First-principles data

compound  symmetry  method  result
Ca2BiH  P4/nmm, no. 129  r2SCAN  density-of-states mass of conduction electrons 0.81 m0; effective density of states for electrons at room temperature 1.8e+19 per cm³; energy separation to the next conduction band 0.00 eV; hole effective mass 0.38 m0; density of states effective mass of holes 0.59 m0; 300 K effective density of valence-band states N_V 1.1e+19 per cm³
La2OI3  C2/m  r²SCAN+rVV10  1L electron affinity 3.24 eV; monolayer thickness between outermost atomic centers 6.52 Å; repeat distance per layer in the bulk 8.89 Å; distance of closest approach between atoms of different layers 3.94 Å
BaCd2  Imma  r2SCAN  ρλ along the worst axis 34.0 ×10⁻¹⁶ Ω m²
Hf4Fe3Co  P4/mmm, no. 123  PBEsol  theoretical density 13.08 g/cm3; mean nearest-neighbour (NN) spacing 2.681 Å; a-axis length 3.103 Å; c 12.40 Å; mean Co-site bond distance (CN = 14) 2.864 Å